Task: estimate the r2SCAN result for amorphous SiO2/largely crystalline HfO2 with a mixed oxide layer of 75% Dy and 25% Ce (remark: a learned potential made the glass).
Answer: threshold shift -0.515 V, added thickness 2.622 Å and energy per cation from its crystalline oxide 0.110 eV